Ga3AsS3 in Cm, electron carriers / HSE06 + SOC / highest power factor over relaxation time (300 K): 3.9 ×10¹⁰ W/(m K² s) / highest power factor over relaxation time (600 K): 15 ×10¹⁰ W/(m K² s) / highest power factor over relaxation time (900 K): 35 ×10¹⁰ W/(m K² s)
Ba6Te5Se in C2/m, holes / HSE06 + SOC / highest power factor over relaxation time (300 K): 6.7 ×10¹⁰ W/(m K² s) / highest power factor over relaxation time (600 K): 20 ×10¹⁰ W/(m K² s) / highest power factor over relaxation time (900 K): 33 ×10¹⁰ W/(m K² s)
tetragonal aluminium sulphide, mobile holes (h⁺) / HSE06 + SOC / highest power factor over relaxation time (300 K): 15 ×10¹⁰ W/(m K² s) / highest power factor over relaxation time (600 K): 21 ×10¹⁰ W/(m K² s) / highest power factor over relaxation time (900 K): 23 ×10¹⁰ W/(m K² s)
SrMg5Bi4 in P-3m1, mobile holes (h⁺) / r2SCAN + SOC (remark: The undoped crystal's own electrons and holes change the coefficient by 10 μV/K or more up to 10¹⁹ per cm³ at 300 K, up to 10²⁰ at 600 K and up to 10²⁰ at 900 K, and the second set's often at heavier doping and lower temperature too. Those values, of which some even have their sign reversed, hang on the gap, and on giving electrons and holes the same relaxation time. r2SCAN usually makes a gap too narrow. HSE06 gives these bands no gap) / highest power factor over relaxation time (with a coefficient of at least 100 microvolt per K, 300 K): 2.8 ×10¹⁰ W/(m K² s) / highest power factor over relaxation time (with a coefficient of at least 100 microvolt per K, 600 K): 9.3 ×10¹⁰ W/(m K² s) / highest power factor over relaxation time (with a coefficient of at least 100 microvolt per K, 900 K): 13 ×10¹⁰ W/(m K² s)
silver hexafluoroantimonate(V) (AgSbF6) in Ia-3, electron carriers / HSE06 + SOC / highest power factor over relaxation time (with a coefficient of at least 100 microvolt per K, 900 K): 16 ×10¹⁰ W/(m K² s)
CuInZrSe3 in Cmcm, electron carriers / r2SCAN + SOC (remark: The undoped crystal's own electrons and holes change the coefficient by 10 μV/K or more up to 10¹⁹ per cm³ at 600 K and up to 10²⁰ at 900 K, and the second set's often at heavier doping and lower temperature too. Those values hang on the gap, and on giving electrons and holes the same relaxation time. r2SCAN usually makes a gap too narrow. HSE06 gives these bands a gap of 0.78 eV) / highest power factor over relaxation time (300 K): 18 ×10¹⁰ W/(m K² s) / highest power factor over relaxation time (600 K): 34 ×10¹⁰ W/(m K² s) / highest power factor over relaxation time (900 K): 47 ×10¹⁰ W/(m K² s)
lanthanum diselenide (LaSe2) in P2_1/c, electron carriers / r2SCAN + SOC (remark: The undoped crystal's own electrons and holes change the coefficient by 10 μV/K or more up to 10¹⁸ per cm³ at 600 K and up to 10¹⁹ at 900 K, and the second set's often at heavier doping and lower temperature too. Those values, of which some even have their sign reversed, hang on the gap, and on giving electrons and holes the same relaxation time. r2SCAN usually makes a gap too narrow. HSE06 gives these bands a gap of 0.66 eV) / highest power factor over relaxation time (300 K): 2.9 ×10¹⁰ W/(m K² s) / highest power factor over relaxation time (600 K): 8.0 ×10¹⁰ W/(m K² s) / highest power factor over relaxation time (900 K): 13 ×10¹⁰ W/(m K² s)
lanthanum calcium borate (CaLa2B10O19) in C2, mobile holes (h⁺) / HSE06 + SOC (remark: The holes are so heavy that they may hop rather than move in bands, which the calculation assumes) / highest power factor over relaxation time (300 K): 3.8 ×10¹⁰ W/(m K² s) / highest power factor over relaxation time (600 K): 5.0 ×10¹⁰ W/(m K² s) / highest power factor over relaxation time (900 K): 5.7 ×10¹⁰ W/(m K² s)